DFT results

## monoclinic zirconia, F<sub>i</sub>-H<sub>i</sub> associate
HSE06 results
remark: F_i–H_i can rearrange into a lower defect; shallow levels aren't counted
max. stable charge state: 1 e
minimum stable charge: -2 e

## AgNTe2 [Cmmm]
r²SCAN+rVV10 results
EFG V<sub>zz</sub> (Te): 41.7 ×10²¹ V/m²
electric field gradient asymmetry η at the tellurium nucleus: 0.47

## uranium antimonide [R-3m]
r²SCAN+rVV10 results
R(450 nm): 38 %
R(550 nm): 36 %
R(633 nm): 38 %
R(650 nm): 38 %

## CsCoRhSe3 [P21/m]
r²SCAN+rVV10 results
computed bandgap energy: 0.7 eV